Computed values

Mn3 Pd1 Si1 (P212121) by r2SCAN => total spin moment 0.00 μB/formula unit
Na5MnO4 (Pmn21) by r2SCAN => total spin moment 0.00 μB/formula unit
CaAl2Si2-type BaCd2As2 (P-3m1) by r2SCAN+rVV10 => total spin moment 0.00 μB/formula unit
Ni6AgSb (P-6m2) by LDA => total spin moment 0.02 μB/formula unit
Fe1 Ge1 Sc1 (Pnma) by r2SCAN => total spin moment 0.00 μB/formula unit
Co2 Pt2 Rh3 (R3m) by PBEsol (remark: another spin order may be lower) => total spin moment 4.30 μB/formula unit
Co6 O11 Sr1 (P63/mmc) by r2SCAN+U => total spin moment 0.00 μB/formula unit
K3SeI (Pnma) by r2SCAN+rVV10 => total spin moment 0.00 μB/formula unit